Computed values

YIn₂GaN₄ (space group Pm) / MGGAC / theoretical smallest direct gap: 1.313 eV
chalcopyrite CuAlSe₂, (102) slab / r²SCAN+rVV10 / surface energy: 0.67 J/m²